Calculated properties

r²SCAN run on Fe₅Ti₆Ge (space group Immm) finished: resistivity–mean free path product along the worst axis = 19.2 ×10⁻¹⁶ Ω m², spin polarization of the current = 64 %
r²SCAN with HSE06 band edges run on Al₄BaS₇ (space group Pmn2₁), Al antisite on the S site (AlS), on the 4b lattice site at 0.25, 0.17, 0.03 (remark: further charges may be stable) finished: zero-phonon line energy E_ZPL for capture of a hole by the defect with charge 0 = 2.44 eV, relaxation energy E_rel (hole capture, initial charge 0) = 1.05 eV, vertical emission energy for radiative hole capture by the 0 state = 1.40 eV, luminescence band width at 300 K for capture of a hole by the defect with charge 0 = 0.58 eV
r²SCAN run on Fe₅B₆ (space group Cmmm), (010) surface plane, terminated by half a layer of Fe over B finished: workfunction = 4.77 eV
HSE run on Nb₅V₂ (space group R3̄m) finished: formation energy per atom = 0.06 eV atom⁻¹